r2SCAN meta-GGA predicts that tetragonal PdRh₃Ti₈ [#123] has a Bader volume averaged over Rh sites of 21.1 Å^3 and a Bader volume averaged over Pd sites of 21.3 Å^3. r2SCAN meta-GGA gives Sc4RhCu2In [R-3m] a ΔH_f of -0.53 eV atom⁻¹. HSE06 hybrid DFT gives tetragonal TiHf₃Ra₄O₁₂ [#123] a magnetic moment of 0.00 Bohr magnetons per atom. HSE06 hybrid DFT predicts that beta-PbO [Pbcm] (remark: doubtful: it includes the strain energy of another functional's geometry) has a ΔH_f of -1.02 eV atom⁻¹. In experiments on it, the formation enthalpy is -215.33 kJ/mol (β, yellow, orthorhombic, 298.15 K). r2SCAN meta-GGA predicts that orthorhombic AlAg₂SrS₄ [#23] has a (ρλ)_max (worst transport axis) of 46.0 ×10⁻¹⁶ Ω m². optB88-vdW gives rhombohedral TiCdO₃ [#161] a computed band gap E_g of 2.45 eV. Experimentally, TiCdO3 (phase not stated) has a band gap of 2.8 eV. r2SCAN meta-GGA gives rhombohedral CrMo₃Hf₂ [#166] an atomic volume of 17.1 Å³ per atom. HSE06 hybrid DFT predicts that trigonal Cu₃P₂Se₈ [#164] has a computed smallest direct band-gap energy E_g,dir of 1.04 eV. r2SCAN meta-GGA predicts that cubic Co₄N [#221] has a 3d-projected local density of states at the Fermi level per eV per cobalt atom of 1.14 and a 2p-projected local density of states at the Fermi level per eV per nitrogen atom of 0.13. r2SCAN meta-GGA predicts that orthorhombic RbB₃O₅ [#19] (remark: signs depend on the cell's orientation) has an electronic part of the linear electro-optic coefficient r52 of -0.06 pm/V, an electronic part of the linear electro-optic coefficient r63 of -0.06 pm/V and an electronic part of the linear electro-optic coefficient r41 of -0.06 pm/V. r2SCAN+rVV10 predicts that trigonal VWSSe₂Te [#156] has a computed band gap E_g of 0.00 eV. r2SCAN meta-GGA gives trigonal TiBiSbO₆ [#163] an in-plane (ab) hole effective mass of 0.70 m_e and an effective hole mass along the crystallographic c axis of 0.53 m_e.